GGA-PBEsol run on LuSF [#166] finished: unit-cell volume (hexagonal axes, 18 atoms) = 323.7 Å³
PET-OMat-S+D3(BJ) (machine-learned potential) run on BCT-ZnO finished: unit-cell volume (8 atoms) = 101.6 Å³, volume per atom = 12.70 Å³
Stillinger-Weber (force field) run on ordered Cd0.25Hg0.75Se [#121] finished: unit-cell volume = 448.5 Å³, number of atoms in the cell = 16
PET-OMat-S (machine-learned potential) run on BaPt4In [F-43m] finished: unit-cell volume = 487.3 Å³, number of formula units Z = 4